| compound | symmetry | method | remark | result | experimental value |
|---|---|---|---|---|---|
| C$_{4}$H$_{10}$N$_{4}$O$_{2}$ | P$\bar{1}$, #2 | r2SCAN+rVV10 | - | energy above hull (E$_{hull}$) 67 meV atom⁻¹; cohesive energy per atom 4.39 eV/atom; density 1.51 g/cm³ | - |
| CaPaCl6 | C2/m | r2SCAN+rVV10 | - | energy above hull (E$_{hull}$) 39 meV atom⁻¹; cohesive energy per atom 4.57 eV/atom; density 3.39 g/cm³; ΔH$_{f}$ (incl. SOC) -2.448 eV/atom | - |
| ZrSnF6 | Fm-3m | r2SCAN meta-GGA | - | energy above hull (E$_{hull}$) 82 meV atom⁻¹; cohesive energy per atom 5.13 eV/atom; density 3.13 g/cm³; ΔH$_{f}$ (incl. SOC) -3.347 eV/atom | ZrSnF6 (phase not stated): density 4.21 g/cm³ (298 K) |
| Br$_{2}$Cl$_{6}$MgSn$_{3}$ | C2/m, #12 | r2SCAN+rVV10 | - | energy above hull (E$_{hull}$) 85 meV atom⁻¹; cohesive energy per atom 3.22 eV/atom; density 3.61 g/cm³; ΔH$_{f}$ (incl. SOC) -1.287 eV/atom | - |
| CoFeLi$_{4}$O$_{6}$ | P1, #1 | r2SCAN+U | - | energy above hull (E$_{hull}$) 17 meV atom⁻¹; density 3.99 g/cm³ | - |
| CH$_{6}$ClN$_{2}$NaO$_{2}$ | Pmn2$_{1}$, #31 | r2SCAN+rVV10 | - | energy above hull (E$_{hull}$) 20 meV atom⁻¹; cohesive energy per atom 3.96 eV/atom; density 1.63 g/cm³ | - |
| KNaO$_{3}$V | C2/c, #15 | r2SCAN+U | - | energy above hull (E$_{hull}$) 20 meV atom⁻¹; density 3.23 g/cm³ | - |
| BaF$_{4}$OV | Fdd2, #43 | r2SCAN+U | - | energy above hull (E$_{hull}$) 15 meV atom⁻¹; density 4.65 g/cm³ | - |
| C$_{34}$H$_{28}$O$_{2}$ | P$\bar{1}$, #2 | r2SCAN+rVV10 | - | energy above hull (E$_{hull}$) 169 meV atom⁻¹; cohesive energy per atom 5.26 eV/atom; density 1.33 g/cm³ | - |
| IPmS | R$\bar{3}$m, #166 | r2SCAN+rVV10 | 4f levels left out | energy above hull (E$_{hull}$) 0.0 meV atom⁻¹; density 5.07 g/cm³; ΔH$_{f}$ (incl. SOC) -2.073 eV/atom | - |
| AgLaSe$_{2}$ | R$\bar{3}$m, #166 | r2SCAN+rVV10 | - | energy above hull (E$_{hull}$) 85 meV atom⁻¹; cohesive energy per atom 4.65 eV/atom; density 6.56 g/cm³ | - |
| GeS$_{2}$Sn | Pm, #6 | r2SCAN+rVV10 | - | energy above hull (E$_{hull}$) 53 meV atom⁻¹; cohesive energy per atom 3.78 eV/atom; density 4.56 g/cm³; ΔH$_{f}$ (incl. SOC) -0.356 eV/atom | - |